Calculated properties

DFT-r2SCAN gives Ir6Zn5Ge (Cmmm) a volume of 13.6 A^3/atom.